DFT results

HgTi2Si2N5 (space group P3m1); r2SCAN+rVV10; volume of the conventional unit cell 116.0 Å³; number of atoms in the cell 10
TiNiSi4 (space group F222); PET-OMat-S (machine-learned potential); volume of the conventional unit cell 319.8 Å³; number of atoms in the cell 24
monoclinic W3Nb2Ta (space group P2/m); HSEsol; volume of the conventional unit cell (Z = 1) 98.06 Å³
rhombohedral Pb2HgZnO6 (space group R3); MACE-MPA-0 (machine-learned potential); volume of the conventional unit cell (hexagonal axes) 414.5 Å³; number of formula units Z 3
fcc thallium; PBE+D3(BJ); volume of the conventional unit cell 117.3 Å³; number of atoms in the cell 4
rhombohedral MoBaF6 (space group R-3); PBEsol; volume of the conventional unit cell (hexagonal axes, 24 atoms) 548.4 Å³
NbPt2Ti3 (space group Pmc21); PET-OMat-S (machine-learned potential); volume of the conventional unit cell 199.7 Å³; number of atoms in the cell 12; volume per atom 16.64 Å³
triclinic FeK2Br4 (space group P-1); r2SCAN+U; volume of the conventional unit cell 479.1 Å³; number of atoms in the cell 14
monoclinic In15PbSe8S16 (space group Pm); HSEsol; volume of the conventional unit cell 2438 Å³; number of formula units Z 2
monoclinic TiGeSi4N8 (space group Pm); GFN1-xTB (tight binding); volume of the conventional unit cell 161.6 Å³; number of atoms in the cell 14
monoclinic Hf3S5Se (space group Cm); r2SCAN+D3(BJ); volume of the conventional unit cell (18 atoms) 412.1 Å³; volume per atom 22.90 Å³
cubic HfSr6O8 (space group Fm-3m); SCAN; volume of the conventional unit cell (60 atoms) 1030 Å³; volume per atom 17.16 Å³
monoclinic Bi3Sb (space group Cm); MACE-MPA-0 (machine-learned potential); volume of the conventional unit cell (Z = 2) 287.3 Å³; volume per atom 35.92 Å³
tetragonal LiBSe2 (space group I-42d); MS0; volume of the conventional unit cell (Z = 4) 281.7 Å³
monoclinic AlGaInSb3 (space group Cm); MACE-MPA-0 (machine-learned potential); volume of the conventional unit cell 763.8 Å³; number of formula units Z 4
Ta4Ge3P (space group R-3m); optPBE-vdW; volume of the conventional unit cell (hexagonal axes) 429.1 Å³; number of atoms in the cell 24
orthorhombic Al6W2Ta3 (space group Cmmm); r2SCAN; volume of the conventional unit cell 348.9 Å³; number of atoms in the cell 22; volume per atom 15.86 Å³
monoclinic W2N3I3 (space group Pm); r2SCAN+rVV10; volume of the conventional unit cell 190.7 Å³; number of formula units Z 1
orthorhombic lanthanum aluminate (space group Imma); MACE-MPA-0 (machine-learned potential); volume of the conventional unit cell (20 atoms) 223.5 Å³; volume per atom 11.17 Å³
tetragonal PdPtNi2GeTi (space group P4mm); MACE-MPA-0 (machine-learned potential); volume of the conventional unit cell 85.00 Å³; number of atoms in the cell 6
monoclinic NiCd2TeO6 (space group P2_1/c); r2SCAN+U; volume of the conventional unit cell (20 atoms) 228.6 Å³
tetragonal Fe2TiAs (space group I4/mmm); r2SCAN; volume of the conventional unit cell 97.44 Å³; number of atoms in the cell 8
orthorhombic Ag2GeS3 (space group Cmc2_1); vdW-DF-cx; volume of the conventional unit cell 523.7 Å³; number of formula units Z 4
tetragonal AlCuCs2Cl6 (space group P4/mmm); PET-OMAD-S (machine-learned potential); volume of the conventional unit cell (10 atoms) 249.9 Å³; volume per atom 24.99 Å³